| Formula | Space group | System | Method | Remark | net spin moment [Bohr magnetons per atom] |
|---|---|---|---|---|---|
| CrTa₃(PO₄)₆ | R3, rhombohedral | - | r2SCAN+U | - | 0.09 |
| cubic Laves phase ScCo₂ | - | - | r2SCAN+D3 | - | 0.69 |
| Ag₄Zn₆F₁₉ | C2, monoclinic | - | DFT (r2SCAN) | - | 0.10 |
| La₂FeZnN | P4/mmm, tetragonal | - | DFT (r2SCAN) | - | 0.00 |
| LiAg5Br6 | P3m1 | - | r2SCAN+D4 | - | 0.00 |
| Th₄N₅ | R-3m, rhombohedral | - | DFT (r2SCAN) | - | 0.00 |
| Rb₂MgMnF₆ | P4/mmm, tetragonal | +1.5% biaxial strain in the (001) plane | rSCAN | not the ground state | 0.50 |
| YCoZn | Amm2, orthorhombic | - | DFT (r2SCAN) | - | 0.03 |
| Mn2RhB2 | Cmmm | +3% shear strain between [010] and [001] | PBEsol+SOC | - | 1.11 |
| MgGeF₆ | R-3, rhombohedral | - | r2SCAN+rVV10 | - | 0.00 |
| Mo₃Se₃Br | R-3, rhombohedral | - | r2SCAN+rVV10 | the magnetic order is undecided | 0.13 |
| Rb₃Ac₃NpSe₈ | R-3m, rhombohedral | - | r2SCAN+rVV10 | - | 0.00 |